| formula | space group | functional | net spin magnetisation including spin-orbit coupling [μB per formula unit] |
|---|---|---|---|
| Ba4Au | I41/amd | r2SCAN | 0.39 |
| thallium zinc vanadium fluoride Tl2ZnV3F12 | C2/m, #12 | r2SCAN+U | 7.00 |
| actinium zirconium oxide Ac5Zr2O12 | C2/m, #12 | r2SCAN | 0.86 |
| La8PtP3Te4 | R-3m, #166 | r2SCAN+rVV10 | 1.78 |